* Ta-Cu compound TaCu [#166]: EAM (force field) cell volume V (hexagonal axes, 6 atoms) 85.90 Å³, volume per atom 14.32 Å³
* RhAsTe [#29]: PET-OMAD-S+D3(BJ) (machine-learned potential) conventional cell volume (Z = 4) 226.7 Å³
* tantalum niobium carbide TaNb2C2 [#127]: DFT (r2SCAN) cell volume V 121.3 Å³, number of atoms in the cell 10
* lithium zinc silicide Li2ZnSi [#194]: PET-MAD-S 1.6 (machine-learned potential) unit cell volume (8 atoms) 126.3 Å³
* Cs-Mg-Sn compound Cs2MgSn [#63]: DFT (r2SCAN) conventional cell volume 743.8 Å³, number of formula units Z 4, volume per atom 46.49 Å³
* Ta4V3 [C2/m]: DFT (PBEsol) unit-cell volume (Z = 2) 219.4 Å³
* sodium barium arsenide Na4BaAs2 [#166]: PBEsol+D3(BJ) unit cell volume (hexagonal axes) 524.2 Å³, number of formula units Z 3, volume per atom 24.96 Å³
* hafnium vanadium carbide HfV2C2 [#166]: hybrid DFT (HSE06) conventional cell volume (hexagonal axes) 170.8 Å³, number of atoms in the cell 15